## BaAg2Se2 (I4/mmm)
r2SCAN+rVV10 results
me* in the ab plane: 0.21 m0
me*[001]: 0.14 m0

## CaFeAmO4 (Cmc21)
r2SCAN+U results
me*[001]: 6.2 m0
effective mass of electrons along the crystallographic a axis: 7.1 m0
electron m* (∥ b): 9.7 m0

## PtTiS4 (P2/m)
r2SCAN+rVV10 results
effective electron mass along a*: 0.42 m0
electron m* (∥ b): 0.88 m0
me*[001]: 3.7 m0

## K2Hg(NO3)2 (C2/m)
r2SCAN results
electron m* at 7° relative to the c axis: 1.6 m0
electron m* (∥ b): 1.9 m0
effective mass of conduction electrons along a direction inclined 7° to the reciprocal lattice vector a*: 3.4 m0